BaMgSiO4 (P63), electrons; HSE06+SOC; Seebeck coefficient at 900 K (doping 1e+18 per cm³) -544 μV/K; Seebeck coefficient at 900 K (doping 1e+19 per cm³) -348 μV/K; Seebeck coefficient at 900 K (doping 1e+20 per cm³) -164 μV/K
Al₄HgAs₄S (R3m), keeping the HgGa₄As₄S lattice; hybrid DFT (HSE06); computed band gap 2.04 eV
ZnSiAsSb (Cc); PET-MAD-S 1.6 (machine-learned potential); lowest optical phonon at the zone centre (negative if imaginary) 69.80 cm⁻¹
ZrCu₂Tl₂S₄ (C2/m); r2SCAN+rVV10; largest acousto-optic figure of merit for longitudinal sound 415.70 10⁻¹⁵ s³/kg; largest Brillouin figure n⁷p²/ρv 10207.5 10⁻⁹ m² s/kg; change of the mean refractive index with pressure 35.45 10⁻³ per GPa; largest stress-optic coefficient 71.07 per TPa
O1-NiO2 (P-3m1), interstitial Cu; r2SCAN+rVV10 with HSE06 band edges (remark: further charges may be stable); zero phonon line (hole capture at charge +1) 1.29 eV; relaxation energy (hole capture at charge +1) 0.16 eV; emission peak if radiative (hole capture at charge +1) 1.14 eV; emission width at 300 K (hole capture at charge +1) 0.21 eV
GaPt₅Sc₆ (P2/m); DFT (r2SCAN); resistivity times mean free path along worst axis 14.4 ×10⁻¹⁶ Ω m²
Pt5Au (P4/mmm); hybrid DFT (HSE06); lowest optical phonon at the zone centre (negative if imaginary) 52.57 cm⁻¹
yttrium disilicate (111) covered by nickel monoaluminide (110); r2SCAN+rVV10; spacing 1.51 Å